DFT results

With r2SCAN+U, we obtain for trigonal sodium strontium vanadium fluoride (NaSrVF6) in P312, no. 149 a calculated bandgap of 1.89 eV.
With r²SCAN, we obtain for a neutral O vacancy in LaP5O14 in P21/c (site 4e at 0.27 0.09 0.38, O-rich) a formation energy of the unrelaxed defect of 4.27 eV and a ΔM_tot of 0.0 μB.